r²SCAN with independent particles and HSE06's gap, where absorption reaches 1 per μm run on NbReO6 (space group No. 107), gap: HSE06, wavelength: 589, thickness: 500 (remark: 1.09 eV above the gap) finished: E(α = 1 μm⁻¹) = 2.55 eV
r²SCAN+rVV10 with independent particles and r²SCAN+rVV10's gap, where absorption reaches 1 per μm run on SrNb2WSe6 (space group P-62m) (remark: by direct transitions alone, 0.13 eV above the indirect gap) finished: E(α = 1 μm⁻¹) = 1.31 eV
r²SCAN with independent particles and HSE06's gap, where absorption reaches 1 per μm run on CsNa2BP2 (space group No. 139), gap: HSE06, wavelength: 589, thickness: 500 (remark: by direct transitions alone, 0.23 eV above the indirect gap) finished: E(α = 1 μm⁻¹) = 2.92 eV
r²SCAN+rVV10 with independent particles and r²SCAN+rVV10's gap, where absorption reaches 1 per μm run on Ba2BiCl (space group No. 166), gap: own, wavelength: 2000, thickness: 500 (remark: by direct transitions alone, 0.16 eV above the indirect gap) finished: E(α = 1 μm⁻¹) = 1.10 eV
r²SCAN with independent particles and HSE06's gap, where absorption reaches 1 per μm run on SrCa2Mg6N6 (space group P-3m1) (remark: by direct transitions alone, 0.08 eV above the indirect gap) finished: E(α = 1 μm⁻¹) = 3.12 eV
r²SCAN+rVV10 with independent particles and G0W0's gap, where absorption reaches 1 per μm run on Cs2Sn2S5 (space group P-43m), gap: G0W0, wavelength: 589, thickness: 500 finished: E(α = 1 μm⁻¹) = 4.23 eV
r²SCAN+rVV10 with independent particles and HSE06's gap, where absorption reaches 1 per μm run on ThTiBr4Cl4 (space group I-4) (remark: by direct transitions alone, 0.04 eV above the indirect gap) finished: E(α = 1 μm⁻¹) = 3.23 eV
r²SCAN+rVV10 with independent particles and HSE06's gap, where absorption reaches 1 per μm run on Mg2ZnBN3 (space group P63/mmc) finished: E(α = 1 μm⁻¹) = 2.17 eV